Y2LaB6 (space group R-3m, no. 166) by DFT-PBEsol -> unit cell volume (hexagonal axes) 336.3 Å³, number of formula units Z 3
Pt5Zn (space group P4/mmm) by PET-OMat-S (machine-learned potential) -> unit cell volume (6 atoms) 91.62 Å³, volume per atom 15.27 Å³
Ni3Co3FeMn (space group R-3m, no. 166) by SevenNet-0 (machine-learned potential) -> unit cell volume (hexagonal axes) 266.4 Å³, number of atoms in the cell 24
Ta3NiPt (space group Fmm2) by DFT-PBEsol (remark: doubtful: it relaxed to a cell whose proportions differ from the given one's by over 8%) -> unit cell volume 314.5 Å³, number of formula units Z 4, volume per atom 15.72 Å³
brookite (titanium dioxide) by DFT-PBE -> unit cell volume 263.5 Å³, number of formula units Z 8
ZnPbSeTe (space group P3m1) by WC -> unit cell volume (4 atoms) 124.8 Å³
yttrium disulfide (YS2) (space group C2/m, no. 12) by DFT-PBEsol -> unit cell volume (12 atoms) 265.6 Å³
potassium tetrasilicate (K2Si4O9) (space group P63/m, no. 176) by RPBE -> unit cell volume 389.1 Å³, number of formula units Z 2
Ag3Ca2AsO6 (space group C2/m, no. 12) by DFT (r2SCAN) -> unit cell volume (Z = 2) 347.3 Å³
antiperovskite AgFe3N by DFT (r2SCAN) -> unit cell volume 58.35 Å³, number of atoms in the cell 5
OsTl2Br6 (space group Fm-3m, no. 225) by DFT-PBEsol -> unit cell volume (Z = 4) 1029 Å³
HfLi2I6 (space group R-3, no. 148) by PET-OMat-S+D3(BJ) (machine-learned potential) -> unit cell volume (hexagonal axes, Z = 3) 876.7 Å³
MnPt3Cu (space group Cmcm) by DFT (r2SCAN) (remark: not the ground state) -> unit cell volume 286.8 Å³, number of atoms in the cell 20
SnCa6SiNF (space group F-43m, no. 216) by DFT-PBEsol -> unit cell volume 881.0 Å³, number of atoms in the cell 40
NbHf2VO8 (space group I-4, no. 82) by DFT-PBEsol -> unit cell volume (24 atoms) 254.2 Å³
lead dioxide (PbO2) (space group P2/m, no. 10) by DFT (r2SCAN) -> unit cell volume 423.9 Å³, number of atoms in the cell 27
Ni10Si2Se3S (space group Amm2, no. 38) by r2SCAN+D3(BJ) -> unit cell volume (32 atoms) 433.1 Å³
RhCdBr6 (space group R-3, no. 148) by DFT (r2SCAN) -> unit cell volume (hexagonal axes, Z = 3) 644.7 Å³, volume per atom 26.86 Å³
TiPb2Se2S2 (space group Fmm2, no. 42) by DFT-PBEsol -> unit cell volume (Z = 4) 820.1 Å³
Sc2LaRb3Te6 (space group C2/m, no. 12) by r2SCAN+rVV10 -> unit cell volume 862.6 Å³, number of atoms in the cell 24
PdPtCuHf (space group Pmmm, no. 47) by DFT-PBEsol -> unit cell volume (4 atoms) 60.78 Å³
TaGa2O3 (space group P2, no. 3) by DFT (r2SCAN) -> unit cell volume 829.2 Å³, number of formula units Z 10
SnGeO4 (space group Cmmm) by HSEsol -> unit cell volume (12 atoms) 124.8 Å³
Cu5La12Si3BSe12S16 (space group P1, no. 1) by rev-vdW-DF2 -> unit cell volume (Z = 1) 1127 Å³